Calculated properties

| crystal | symmetry | theory | result |
|---|---|---|---|
| In$_6$Al$_2$SbAs$_7$ | Amm2, No. 38 | MACE-MPA-0 (machine-learned potential) | volume of the unit cell 919.4 Å³; number of formula units Z 2 |
| HfTaFe$_4$ | P$\bar{3}$m1, No. 164 | r²SCAN | unit cell volume 167.3 Å³; number of atoms in the cell 12 |
| Y$_3$Sc$_3$Ga$_2$N$_8$ | R3m, No. 160 | PET-OMat-S (machine-learned potential) | unit cell volume (hexagonal axes, Z = 3) 588.7 Å³ |
| LiNb$_2$O$_5$ | P$\bar{1}$, No. 2 | r2SCANh | cell volume 182.6 Å³; number of atoms in the cell 16 |
| Nb4VSn2 | R-3m | r²SCAN | unit-cell volume (hexagonal axes) 388.8 Å³; number of atoms in the cell 21 |
| YZnNpO$_6$ | P$\bar{3}$1c, No. 163 | r²SCAN | volume of the unit cell 239.8 Å³; number of atoms in the cell 18 |
| Na$_2$CuSbS$_4$ | I$\bar{4}$2m, No. 121 | HSE | unit cell volume (Z = 2) 395.3 Å³ |
| Ba$_3$Y$_4$O$_9$ | R3, No. 146 | HSE | unit-cell volume (hexagonal axes) 812.6 Å³; number of atoms in the cell 48; volume per atom 16.93 Å³ |
| Na$_2$HfWO$_6$ | R$\bar{3}$, No. 148 | PET-OMat-S (machine-learned potential) | conventional cell volume (hexagonal axes, Z = 3) 372.6 Å³; volume per atom 12.42 Å³ |
| Tl$_2$Ba$_2$HfNb$_2$O$_{10}$ | Cmcm, No. 63 | r²SCAN | conventional cell volume (68 atoms) 1044 Å³ |
| ScAgAl | P-6m2 | HSE | cell volume V 56.91 Å³; number of formula units Z 1 |
| KWO$_3$ | Pm$\bar{3}$m, No. 221 | PET-OMAD-S (machine-learned potential) | cell volume 60.28 Å³; number of formula units Z 1 |
| omeiite (OsAs$_2$) | Pnnm, No. 58 | revPBE+D3 | volume of the unit cell (6 atoms) 99.78 Å³ |
| Fe$_3$Rh | P4/nmm, No. 129 | r²SCAN | unit cell volume 100.2 Å³; number of atoms in the cell 8 |
| Rb$_5$ClI$_4$ | Immm, No. 71 | GGA-PBEsol | cell volume 913.4 Å³; number of formula units Z 2; volume per atom 45.67 Å³ |
| lutetium gallium scandium selenide Lu2GaScSe6 | P-6m2 | DFT-LDA | volume of the conventional unit cell 251.2 Å³; number of formula units Z 1; volume per atom 25.12 Å³ |
| CaLaAuTe$_3$ | Cmcm, No. 63 | r2SCAN+rVV10 | cell volume V 738.5 Å³; number of formula units Z 4 |
| Sr4SnGeO8 | C2/m | rigid-ion Morse (force field) | volume of the conventional unit cell 392.5 Å³; number of formula units Z 2 |
| OsSi$_4$P$_4$ | P1, No. 1 | r²SCAN | unit cell volume (9 atoms) 151.9 Å³ |
| Ta$_2$W$_4$CN$_5$ | Cm, No. 8 | rev-vdW-DF2 | volume of the unit cell (24 atoms) 251.1 Å³; volume per atom 10.46 Å³ |
| Ni$_6$In$_2$N | Fm$\bar{3}$m, No. 225 | r²SCAN | volume of the unit cell (36 atoms) 427.1 Å³ |
| Nb$_4$CoIr$_3$Pb$_4$ | P$\bar{4}$3m, No. 215 | SevenNet-0 (machine-learned potential) | volume of the unit cell (Z = 1) 247.9 Å³; volume per atom 20.66 Å³ |
| Cs$_2$HfI$_6$ | Fm$\bar{3}$m, No. 225 | r²SCAN | conventional cell volume (36 atoms) 1642 Å³; volume per atom 45.60 Å³ |
| Ba$_2$GaSbO$_6$ | Fm$\bar{3}$m, No. 225 | r²SCAN | volume of the unit cell 523.6 Å³; number of atoms in the cell 40 |
| Pt$_2$Ag$_3$Au | P$\bar{3}$m1, No. 164 | r²SCAN | unit cell volume (12 atoms) 196.8 Å³ |
| PdPb$_2$ | I4/mcm, No. 140 | revPBE | unit-cell volume (Z = 4) 300.0 Å³; volume per atom 25.00 Å³ |
| NaCuSe | Cmme, No. 67 | GGA-PBEsol | unit cell volume (12 atoms) 291.3 Å³ |
| Nb$_3$Mo$_5$ | P4mm, No. 99 | PET-MAD-S 1.6 (machine-learned potential) | unit cell volume (Z = 1) 132.9 Å³ |
| Zr$_2$FeAl$_3$ | Pmna, No. 53 | GGA-PBE | cell volume V 202.1 Å³; number of atoms in the cell 12; volume per atom 16.84 Å³ |
| MgTa$_2$O$_6$ | C2/m, No. 12 | SevenNet-l3i5 (machine-learned potential) | unit cell volume (18 atoms) 229.8 Å³; volume per atom 12.77 Å³ |
| C$_{24}$H$_{10}$Br$_2$F$_8$N$_4$ | P$\bar{1}$, No. 2 | r2SCAN+rVV10 | cell volume V 536.6 Å³; number of formula units Z 1 |
| Cs$_2$Ag$_2$TiS$_4$ | C222, No. 21 | WC | cell volume V 482.5 Å³; number of atoms in the cell 18 |